Simulation summary

MgSiAsP [I212121, No. 24], Si antisite on the Mg site (Si_Mg) by r2SCAN with HSE06 band edges -> full width at half maximum of the emission band at 300 K for hole capture at charge +1 0.37 eV
Ag2Zn8Ga [C2/m, No. 12] by r²SCAN -> L* (CIELAB colour) 93, CIE 1976 a* coordinate 0.00, CIELAB b* (+ yellow, − blue) 3, CIELAB chroma 3
Na4Ce3NpS8 [R-3m, No. 166] by HSE06 -> calculated band-gap energy 1.9 eV
SrPdRuO6 [P312, No. 149] by r²SCAN -> d ln M/d ln V 0.05, incompressibility K 90.4 GPa
CdRhIO6 [P-31c, No. 163] by r²SCAN -> I quadrupolar coupling constant CQ (absolute value) 116 MHz, I NQR frequency ν_NQR (highest line) 34.8 MHz, electric field gradient Vzz at O -13.8 ×10²¹ V/m², quadrupole asymmetry parameter for oxygen 0.86, O quadrupolar coupling constant CQ (absolute value) 8.52 MHz, O NQR frequency ν_NQR (highest line) 2.31 MHz
Ta2NiIrPt2Zn2 [C222], +1.6% biaxial strain in the (001) plane by r²SCAN -> lowest ω_opt(Γ) (< 0 if imaginary) 62.52 cm⁻¹
Nb2VFe [P4/mmm] by r²SCAN -> magnetization M 0.0 μ_B/atom
a-(ZrO2)0.69(MgO)0.31 by r2SCAN+rVV10 (remark: a learned potential made the glass) -> Born effective charge averaged over Mg atoms 2.17 e, Born effective charge averaged over O atoms -2.44 e, Born effective charge averaged over Zr atoms 5.01 e
B-Ta2O5, O self-interstitial (O_i) by HSE06 -> transition level ε(0/2+) measured from the VBM 1.42 eV, transition level ε(0/2+) measured down from the CBM 3.28 eV, transition level ε(2-/0) measured from the VBM 2.71 eV, transition level ε(2-/0) measured down from the CBM 2.00 eV
Tl2PdClBr3 [Amm2, No. 38], (010) face, 20.2 Å film by optB88-vdW -> calculated lowest direct bandgap 1.013 eV
MgSe0.8125Te0.1875/ZnTe on CdS0.0625Se0.9375(001) by HSE06+SOC -> Ec(ZnTe) - Ec(MgSe0.8125Te0.1875) 0.255 eV, Ev(MgSe0.8125Te0.1875) - Ev(ZnTe) -1.259 eV, calculated band gap Eg of MgSe0.8125Te0.1875 2.974 eV, calculated band gap Eg of ZnTe 1.971 eV
La2IrCu [P4/mmm, No. 123] by r²SCAN -> NN La–Ir separation 3.09 Å, NN La–Cu separation 3.19 Å